First-principles data

Crystal  Symmetry  Theory  Result
MAX-phase Ti2AlN  -  r²SCAN  unit cell volume (8 atoms) 104.6 Å³; volume per atom 13.07 Å³
Cd2Si2As3P  C2  r²SCAN  unit-cell volume 371.7 Å³; number of formula units Z 2
Ca3GeO  Imma  MACE-MPA-0 (machine-learned potential)  conventional cell volume 434.6 Å³; number of formula units Z 4
KTiW2Si6N12  P-62m  r²SCAN  unit-cell volume (Z = 1) 262.5 Å³; volume per atom 11.93 Å³
LaTh4Sb12  Im-3  r²SCAN  unit-cell volume (Z = 2) 1262 Å³
Ta2RuAl  Immm  MACE-MPA-0 (machine-learned potential)  volume of the unit cell (Z = 2) 129.3 Å³
Sn3Pb3S2Se4  C2  PBEsol  cell volume V (24 atoms) 632.9 Å³
Ta2S5  P2/m  r²SCAN  unit cell volume (Z = 1) 172.4 Å³; volume per atom 24.63 Å³
Mn6GaAlC2  P4/mmm  r²SCAN  unit cell volume 124.7 Å³; number of formula units Z 1; volume per atom 12.47 Å³
TaNi3  Pmmn  SevenNet-0 (machine-learned potential)  conventional cell volume (8 atoms) 98.70 Å³
BaMgGe  Pnma  mBEEF  cell volume V (12 atoms) 343.4 Å³
Ba2LaTaO6  C2/m  PBE  conventional cell volume (Z = 2) 328.8 Å³; volume per atom 16.44 Å³